Within EV93, YAgS2 (P-3m1) (on the lattice of YAgSe2) is found to have a direction-averaged optical dielectric constant of 6.629, a static refractive index n(0) averaged over directions of 2.575 and a birefringence n∥ − n⊥ relative to the optic axis of -0.069.